Crystal & Symmetry & Theory & Result \\
\hline
Hg3Zn3S5Te & P3m1 & DFT-r2SCAN & cell volume V (12 atoms) 290.0 Å³ \\
KBaB$_5$O$_9$ & P2$_1$/c & BEEF-vdW & cell volume V (Z = 4) 830.7 Å³ \\